DFT results

Formula, Symmetry, Theory, Result
SrInON, R3m, DFT-r2SCAN, "cell volume (hexagonal axes, Z = 3) 178.1 Å³; volume per atom 14.84 Å³"
Ni₂Pt₃, I4/mmm, DFT-r2SCAN, unit cell volume 135.7 Å³; number of atoms in the cell 10
As₁₂Mg₄P₆S, I4̄3m, DFT-HSE06, unit cell volume 1193 Å³; number of formula units Z 2
Zr2CoAs2, P63/mmc, DFT-r2SCAN, unit cell volume (10 atoms) 174.3 Å³; volume per atom 17.43 Å³
AgAl₂Cu₃Ni₂, R3m, DFT-r2SCAN, "volume of the unit cell (hexagonal axes, Z = 3) 298.5 Å³"
EuGeLi₂S₄, I4̄2m, DFT-PBE, unit cell volume 332.6 Å³; number of formula units Z 2; volume per atom 20.79 Å³
La₃Pd₂Pt₇, R3̄m, PET-OMat-S (machine-learned potential), unit cell volume (hexagonal axes) 704.7 Å³; number of atoms in the cell 36; volume per atom 19.58 Å³
Al₃Hf₂, Fdd2, DFT-PBEsol, unit cell volume 712.5 Å³; number of formula units Z 8; volume per atom 17.81 Å³
Pt₅Re, P6̄2m, DFT-r2SCAN, unit cell volume (6 atoms) 91.02 Å³
C15 CaPt₂, -, WC, conventional cell volume 442.1 Å³; number of atoms in the cell 24; volume per atom 18.42 Å³
Ge₂HfTaW₂, P4mm, DFT-PBEsol, volume of the conventional unit cell 99.33 Å³; number of atoms in the cell 6
Bi₂MgZr₆, P6̄2m, DFT-PBEsol, unit-cell volume 205.0 Å³; number of atoms in the cell 9
CdF₆He₂Ti, Fm3̄m, DFT-r2SCAN, unit-cell volume 546.7 Å³; number of atoms in the cell 40
As₂BaBi, C2/m, DFT-r2SCAN, volume of the conventional unit cell 509.3 Å³; number of formula units Z 4
Al₃Ru, Pm3̄n, optB88-vdW, conventional cell volume (Z = 2) 120.1 Å³
tetragonal lanthanum oxide chloride, -, DFT-PBE, conventional cell volume (6 atoms) 119.4 Å³
Al₂PSb, P3m1, DFT-r2SCAN, conventional cell volume (4 atoms) 98.90 Å³
Cd4ZnS4Se, R3m, rev-vdW-DF2, unit-cell volume (hexagonal axes) 763.3 Å³; number of atoms in the cell 30
Hg₃MgS₄, P4̄3m, DFT-r2SCAN, conventional cell volume 201.6 Å³; number of formula units Z 1
Cl₃NbRb, P6₃/mmc, DFT-PBE, conventional cell volume (Z = 2) 275.0 Å³
AcBrGeMg, C2/m, rev-vdW-DF2, unit cell volume (16 atoms) 489.0 Å³
Ba₃CoLa₆Ru₂, P3̄1m, DFT-r2SCAN, cell volume V (Z = 1) 459.5 Å³
In2Ga2SeTe3, Fmm2, PET-OMAD-S+D3(BJ) (machine-learned potential), cell volume V 818.9 Å³; number of formula units Z 4
RbSr2O6At, R-3, PET-MAD-S 1.6 (machine-learned potential), unit cell volume (hexagonal axes) 534.8 Å³; number of atoms in the cell 30